Within r2SCAN+rVV10, MoV2O8 in Cm, monoclinic is found to have an energy above the convex hull of 31 meV/atom, a cohesive energy per atom of 5.84 eV/atom and a mass per unit volume of 3.80 g cm⁻³.
NaCN phase III(1 1 1) surface (top layer C, then Na, from the bulk band edges) was studied in r²SCAN, where its conduction band minimum below the vacuum level equals 1.44 eV.
AlPtZr in P-62c, hexagonal was studied in r²SCAN, where its electron-phonon interaction constant λ_el-ph equals 0.83, its share of the total EPC constant due to the three lowest-frequency phonon branches equals 20 %, its superconducting critical temperature T_c equals 6.0 K, its anisotropic superconducting transition temperature equals 7.0 K, its McMillan superconducting critical temperature equals 6.5 K and its superconducting transition temperature from the Allen–Dynes formula equals 6.8 K.
Within Boltzmann equation in PET-MAD, on a structure that the potential relaxed and DFT didn't, with Cu's mass set to 6.9, GaBe2CuTe4 in I-42m, tetragonal (temperature: 300, mass of: Cu, mass: 6.9) is found to have an average κ_L at 300 K (MLIP, BTE, one element's mass modified) of 24.67 W/(m K), a κ_L along the highest-κ_L direction with one element's mass modified (BTE, MLIP, 300 K) of 25.12 W/(m K), a lattice thermal conductivity along the least conductive direction at 300 K (BTE, machine-learned potential, atomic mass of one element changed) of 23.77 W/(m K), a ratio of maximum to minimum directional lattice thermal conductivity at 300 K from the Boltzmann transport equation with a machine learning potential and a modified atomic mass for one element of 1.06, an average isotopically pure lattice thermal conductivity at 300 K (BTE, machine-learning potential, atomic mass of one element changed) of 28.16 W/(m K) and a MLIP-BTE average phonon linewidth normalized by frequency at 300 K with mass substitution on one element of 0.64 %.
AlW in Pmma, orthorhombic was studied in PBEsol, where its density of states within about 0.2 eV of the Fermi energy equals 0.474 states/eV per atom, its avg. Fermi velocity v_F equals 5.788 10⁵ m/s, its isotropically averaged Drude plasma energy equals 6.014 eV and its ρ_0λ averaged over transport directions equals 9.320 10⁻¹⁶ Ω m².
Within r²SCAN, CoTi3 in Cmcm, orthorhombic is found to have a T_N of 117 K, a mean-field transition temperature T_MF of 167 K, a Weiss temperature of 150 K, a magnon band width of 204 meV, a max. magnon speed of 26 km s⁻¹ and a velocity of the slowest spin waves of 5.7 km s⁻¹.
Cd4Al6MoO16 in I-43m was studied in r²SCAN, where its largest component of the Pockels tensor equals 0.10 pm/V, its maximum n³r equals 0.49 pm/V, its maximum electro-optic figure of merit n³r/ε (ε along the field) equals 0.07 pm/V and its refractive index n equals 1.725.
Gd2OS2 in P2_1/c, monoclinic was studied in r²SCAN, where its mean force-constant self-term for Gd equals 162 N/m, its mean force-constant self-term for O equals 153 N/m and its mean force-constant self-term for S equals 104 N/m.
Pb(OH)I in Pnma was studied in r²SCAN, where its ∂E_g/∂p equals 49.4 meV/GPa, its calculated change in band gap per unit volumetric strain equals -1.21 eV, its calculated dE_g^dir/d ln V equals -1.48 eV and its bulk modulus (K) equals 24.5 GPa.
Within r2SCAN+SOC, RhNi8Se8 in Fm-3m, cubic is found to have an orbital moment per Ni atom (M ∥ a) of 0.015 μ_B and an orbital moment per Rh atom (M ∥ a) of -0.004 μ_B.
Within r²SCAN, In2Rh(1 0 0) surface in P4/mmm, tetragonal (top layer In, then RhIn and, on the other side, top layer RhIn, then In) is found to have a γ_avg of 0.84 J m⁻² and a mean tensile surface stress τ (in-plane average) of 2.3 N/m.
Within r²SCAN, ScYOSe2 in P4/nmm, tetragonal (remark: doubtful: the gap is so narrow that the bands may be crossed or inverted) is found to have a calculated energy band gap of 0.11 eV.
A Eu-on-Mg substitution (EuMg) in Mg6SeS5 in C2/m, monoclinic (site 8j at 0.24 0.33 0.75) was studied in r2SCAN with HSE06 band edges, where its PL band width W(300 K) for electron capture by the +1 state equals 0.35 eV.
Within r²SCAN, BeLiSb in P6_3mc, hexagonal is found to have a minimum Be–Sb interatomic distance of 2.53 Å and a minimum Li–Be interatomic distance of 2.60 Å.
CaPd2As2 in I4/mmm was studied in r²SCAN, where its electric field gradient (EFG) V_zz at calcium nuclei equals -0.55 ×10²¹ V/m², its electric field gradient asymmetry η at the calcium nucleus equals 0.00, its magnitude of e²qQ/h at the Ca site equals 0.544 MHz, its maximum calcium nuclear quadrupole resonance (NQR) frequency equals 0.116 MHz, its electric field gradient (EFG) V_zz at arsenic nuclei equals 12.0 ×10²¹ V/m² and its electric field gradient asymmetry η at the arsenic nucleus equals 0.00.
AlP in P42/mnm (-3% biaxial strain in the (100) plane) was studied in LDA, where its minimum optical phonon frequency ω_min at the Γ point (imaginary modes negative) equals 57.61 cm-1, its mean clamped-ion dielectric constant equals 8.388 and its static refractive index n(0) averaged over directions equals 2.896. As measured, unstrained AlP (F-43m) has a refractive index of 2.97 (at the band-gap photon energy). As measured, unstrained AlP (zincblende, F-43m) has an electronic permittivity of 7.6 (300 K).
Within HSEsol, beta-Zn3P2O8 is found to have a calculated energy band gap of 5.35 eV.
Within r²SCAN, BiYO4 in C2/c, monoclinic (at 600 K) is found to have an intragrain lattice thermal conductivity along a for a grain size of 100 nm of 2.2 W/(m K), a b-axis lattice thermal conductivity of a single 100 nm grain of 1.6 W/(m K) and a κ_L along c in a single 100 nm grain of 2.2 W/(m K).
Within r²SCAN, AlGaIn3N5 in R3m, rhombohedral (-3% biaxial strain in the (10-10) plane) is found to have a cell volume per atom of 13.2 Å³ per atom.
Hf3Al4C6 in R-3m was studied in Eliashberg theory (on r2SCAN's linear response, with PBEsol's spin-orbit correction), where its Sommerfeld constant from r2SCAN with any spin-orbit coupling correction included equals 5.59 mJ/(mol K²), its superconducting transition temperature from anisotropic Eliashberg theory in r2SCAN, including any correction for spin-orbit coupling equals 0.0 K, its electron-phonon coupling parameter λ_el-ph equals 0.22, its T_c (iso. Eliashberg, r2SCAN, incl. any SOC correction) equals 0.0 K, its λ⟨ω²⟩ (r2SCAN, with any SOC correction) equals 662 meV² and its electron-phonon-coupling-weighted log-average phonon energy equals 37.8 meV.
Within r2SCAN+U, RePaCo2O8 in Cmmm, orthorhombic is found to have a magnetization M of 0.00 μ_B/atom.
P on Si's site next to a vacancy of Ge in zinc-blende SiGe in F-43m (an ordered alloy) was studied in HSE06 (remark: P_Si–v_Ge(0) can rearrange into a lower defect; shallow levels aren't counted), where its upper limit of the stable charge-state range equals 0 e.
Within r2SCAN+rVV10, Cmcm ZrSi(010) on P-3m1 CaCd2P2(0001) is found to have a shortest interfacial contact distance of 2.30 Å and a dipole-induced potential shift at the interface of 0.789 eV.
Within r²SCAN, Ag2BaGeSi in Fmm2, orthorhombic is found to have a cell volume per atom of 22.4 Å³ per atom.
Within r2SCAN+rVV10, NbCrSe5 in P2_1/m, monoclinic is found to have a magnitude of e²qQ/h at the Nb site of 19.4 MHz and a maximum niobium nuclear quadrupole resonance (NQR) frequency of 3.22 MHz.
In2Al3As3Bi2 in Imm2 was studied in r²SCAN (remark: doubtful: the gap is so narrow that the bands may be crossed or inverted), where its calculated energy band gap equals 0.03 eV.
a film of AgYTe2(001) on Bi4Ge3O12(100) was studied in r2SCAN+rVV10, where its work of separation equals 1.19 J m⁻², its shortest interfacial contact distance equals 2.06 Å and its dipole-induced potential shift at the interface equals -0.58 eV.
Within r2SCAN+rVV10 with HSE06 band edges, AlInP2(100) [zincblende (110)] on top of Ba4As2O(001) is found to have a valence band offset E_v(AlInP2) − E_v(Ba4As2O) of -0.48 eV and a conduction band offset E_c(AlInP2) − E_c(Ba4As2O) of 0.57 eV.
Within r²SCAN, NbW4Ir5 in P4/mmm is found to have a mean Bader basin volume V_Bader of Nb of 12.8 Å3, a mean Bader basin volume V_Bader of W of 13.1 Å3 and a mean Bader basin volume V_Bader of Ir of 17.1 Å3.
ZrCr2S4 in C2/m, monoclinic (at 300 K) was studied in r²SCAN (remark: metallic, and in good metals electrons carry most of the heat; the lattice part leaves out scattering by electrons, so may be too high), where its a-axis lattice thermal conductivity equals 4.4 W/(m K), its κ_L along b equals 5.2 W/(m K) and its lattice thermal conductivity along the c axis equals 3.8 W/(m K).
AgNb5 in Cmmm, orthorhombic (+3% uniaxial strain along [100], other dimensions held) was studied in r²SCAN, where its minimum optical phonon frequency ω_min at the Γ point (imaginary modes negative) equals 89.89 cm-1.
MgNa2Cl4(1 1 1) surface in Pbam, orthorhombic was studied in r²SCAN, where its surface IP equals 7.18 eV.